Crystal  Space group  Theory  Result  lab value
rhombohedral CsF3Pb  -  DFT-r2SCAN  density 5.98 g/cm³; energy above competing phases -15 meV/atom; cohesive energy 3.93 eV/atom  CsF3Pb (Pm-3m): density = 6 g/cm³
KAcF4  Pmn21  GW (G₀W₀@r2SCAN)  calculated band gap 10.49 eV  -